[r2SCAN+rVV10] PdCs4As2S8 (space group P-1, no. 2): unit cell volume = 463.2 Å³, number of atoms in the cell = 15
[PET-OMat-S (machine-learned potential)] InGa3N3As (space group Cm): cell volume V (Z = 2) = 247.5 Å³
[r2SCAN] L12 Ni3Mn: unit cell volume = 44.64 Å³, number of atoms in the cell = 4, volume per atom = 11.16 Å³
[PBEsol] Al2GaPSb2 (space group P3m1, no. 156): cell volume = 155.6 Å³, number of atoms in the cell = 6
[MACE-MPA-0 (machine-learned potential)] ZnPb2N2 (space group I4/mmm, no. 139): cell volume V (Z = 2) = 189.3 Å³
[LDA] Cd3HgS2Te2 (space group P3m1, no. 156): unit cell volume = 228.5 Å³, number of formula units Z = 1
[r2SCAN] RhH (space group Fm-3m): cell volume = 64.96 Å³, number of atoms in the cell = 8, volume per atom = 8.120 Å³
[PET-MAD-S 1.6 (machine-learned potential)] ordered In0.5Ga0.25Al0.25P (space group I-4, no. 82): unit-cell volume = 365.9 Å³, number of atoms in the cell = 16
[AM05] ScF3 (space group Pm-3m): cell volume (4 atoms) = 65.82 Å³
[SevenNet-0 (machine-learned potential)] LaCo2B2 (space group I4/mmm): unit cell volume = 132.3 Å³, number of formula units Z = 2
[LDA] InTi2C (space group P63/mmc, no. 194): cell volume V = 114.1 Å³, number of atoms in the cell = 8
[SevenNet-0 (machine-learned potential)] Ga4C3 (space group R-3m): cell volume V (hexagonal axes, Z = 3) = 271.3 Å³, volume per atom = 12.92 Å³
[PET-OMat-S (machine-learned potential)] Cr2LaP2 (space group I4/mmm, no. 139): volume of the unit cell = 174.0 Å³, number of formula units Z = 2
[r2SCAN] K2NiF4-type rubidium tetrafluorozincate: cell volume = 233.5 Å³, number of formula units Z = 2
[r2SCAN+D4] iodine monochloride (space group P21/c, no. 14): conventional cell volume = 558.2 Å³, number of formula units Z = 8
[LDA] SnNiLa2 (space group R3m, no. 160): unit cell volume (hexagonal axes, Z = 3) = 278.1 Å³